Computed values

Ca3ThGe4 (Pmm2); r²SCAN; net magnetization 0.07 Bohr magnetons per atom
TaNbCo2Si4 (P-4m2); HSE (remark: doubtful: it includes the strain energy of another functional's geometry); ΔEf -0.13 eV atom⁻¹
tetragonal Ru2Si3, mobile holes (h⁺); r²SCAN + SOC (remark: The undoped crystal's own electrons and holes change the coefficient by 10 μV/K or more up to 10¹⁸ per cm³ at 600 K and up to 10¹⁹ at 900 K, and the second set's often at heavier doping and lower temperature too. Those values hang on the gap, and on giving electrons and holes the same relaxation time. HSE06 gives these bands a gap of 0.87 eV); maximum power factor divided by relaxation time at 300 K with a Seebeck coefficient magnitude of at least 100 μV/K 3.3 ×10¹⁰ W/(m K² s); maximum power factor divided by relaxation time at 600 K with a Seebeck coefficient magnitude of at least 100 μV/K 16 ×10¹⁰ W/(m K² s)
ZrMo2O8 (C2/m), Co on Zr's site; r²SCAN+rVV10 with HSE06 band edges (remark: further charges may be stable); acceptor ionization energy (1−/0) 1.60 eV; (1−/0) charge transition level below the CBM 2.69 eV
rhombohedral AgLu4LaS8 (R3m); HSE; CBM effective mass 0.52 m0
t-HfO2, (101) surface plane, terminated by O over O and 2 Hf; r²SCAN; occupied surface-state level above the bulk VBM 0.25 eV; mean of the two principal surface stresses (tension positive) 4.0 N/m
Cmcm ZrSi2(021) on R-3m Bi2Se3(0001); r²SCAN+rVV10; shortest interfacial contact distance 2.31 Å; interfacial dipole shift -0.00181 eV
Mo0.85Ru0.15S2 (R3m), random mixed crystal; r²SCAN+rVV10; volume per atom 18.0 Å3/atom
orthorhombic SnIn2Mg5 (Immm); r²SCAN; ε″ (interband, 3 eV) 9.0; ε″ (interband, 5 eV) 1.4
orthorhombic Pt2Pd2RhFe (Pmc2_1); r²SCAN; electric field gradient (EFG) Vzz at iron nuclei 1.16 ×10²¹ V/m²; ηQ(Fe) 0.25; electric field gradient (EFG) Vzz at rhodium nuclei 0.91 ×10²¹ V/m²
amorphous Sn60In40 oxide; r²SCAN+rVV10 (remark: a learned potential made the glass); high-frequency dielectric constant ε∞ 4.36; relative permittivity εr (static) 15.3
YBi2O4Cl (P4/mmm); r²SCAN; specific isochoric heat capacity cv at T = 298 K 0.279 J/g·K
monoclinic CoCl2·2H2O (C2/m); r²SCAN+U+rVV10; electric field gradient (EFG) Vzz at cobalt nuclei -12.2 ×10²¹ V/m²; ηQ(Co) 0.28; Co quadrupolar coupling constant CQ (absolute value) 124 MHz; maximum cobalt nuclear quadrupole resonance (NQR) frequency 26.3 MHz; electric field gradient (EFG) Vzz at oxygen nuclei -15.9 ×10²¹ V/m²; ηQ(O) 0.57
cubic BiNp (Fm-3m); GGA-PBEsol; ΔEf 0.35 eV atom⁻¹
HfZr2AuN (P4/mmm); r²SCAN; stiffness matrix element C11 327 GPa; stiffness matrix element C12 91.8 GPa; stiffness matrix element C13 101 GPa; stiffness matrix element C33 332 GPa; stiffness matrix element C44 74.7 GPa; stiffness matrix element C66 60.1 GPa
monoclinic CuYSe2 (C2/m); PET-OMAD-S (machine-learned potential); K0 55 GPa
trigonal Ga2In2Au4Ba3 (P-3m1); r²SCAN; net magnetization 0.00 Bohr magnetons per atom
orthorhombic TeI3Cl (Pmn2_1); r²SCAN+rVV10; ΔEf -0.24 eV atom⁻¹
Ca3HfZr2As6 (C2/m); HSE; calculated VBM–CBM gap 0.00 eV
tetragonal OsSn8Hf7F48 (I4/mmm); r²SCAN0 (remark: the magnetic order is undecided); maximum on-site magnetic moment 1.01 Bohr magnetons; saturation magnetization 0.02 T
orthorhombic NpHgRbTe3 (Cmcm); r²SCAN+rVV10; volume per atom 36.0 Å3/atom
monoclinic CuYCaTe3 (P2_1/m), mobile holes (h⁺); HSE06 + SOC; Seebeck coefficient at 600 K and a carrier concentration of 1e+18 cm⁻³ 566 uV/K; Seebeck coefficient at 600 K and a carrier concentration of 1e+19 cm⁻³ 371 uV/K; Seebeck coefficient at 600 K and a carrier concentration of 1e+20 cm⁻³ 192 uV/K; Seebeck coefficient at 600 K and a carrier concentration of 1e+21 cm⁻³ 50 uV/K
ScRu5Al4 (P4/mmm); r²SCAN; visible light transmittance of a 10 nm film 52 %; spectral width of the hyperbolic regime 0.00 eV; avg. Im ε_inter for λ from 800 to 2500 nm 18
tetragonal SnNi5As (P4/mmm); r²SCAN; average Bader volume of Ni 11.9 Å³; average Bader volume of Sn 15.3 Å³; average Bader volume of As 14.8 Å³
monoclinic VKCsCl6 (Cm); HSE; max abs(m) in V atomic spheres 0.95 Bohr magnetons
orthorhombic CdGeAsP (I2_12_12_1), O_As, Δμ at the growth limit of lowest defect ΔHf; r²SCAN with HSE06 band edges; formation energy with the Fermi level at midgap 2.00 eV
orthorhombic FeZr2Sc (Immm); r²SCAN; volume per atom 19.9 Å3/atom
Al, slab model of the (001) surface, thickness ≈ 12 Å, Cu substituted for the outermost Al; GGA-PBEsol; density of states within about 0.2 eV of the Fermi energy 0.363 states/eV per atom
hexagonal Ru7B3 (P6_3mc); r²SCAN; root-mean-square displacement of Ru along one axis at 298 K 0.060 Å; root-mean-square displacement of B along one axis at 298 K 0.077 Å
triclinic RaSb2Cl12 (P1); r²SCAN+rVV10; average Bader volume of Ra 31.2 Å³; average Bader volume of Sb 12.3 Å³; average Bader volume of Cl 29.2 Å³
orthorhombic Au2Se3O10 (Cmc2_1); r²SCAN+rVV10; gold phonon band centre 151 cm⁻¹; selenium phonon band centre 270 cm⁻¹; oxygen phonon band centre 458 cm⁻¹
monoclinic BaPt2GeBi (P2_1/m), (100) surface plane, film 19.1 angstroms in thickness; HISS; calculated VBM–CBM gap 0.00 eV